Computed values

When Ba2AgTeO6 (I4/m) is calculated with HSE, the HSE06 maximum zone-center phonon frequency without the non-analytical term correction is 709 cm⁻¹, the maximum IR mode intensity calculated with HSE06 is 2831 km/mol per formula unit, the ΣI_IR/V (all modes, HSE06) is 58.95 km/mol per Å³ and the HSE06 intensity of the strongest IR band as a share of the total IR intensity is 33 %.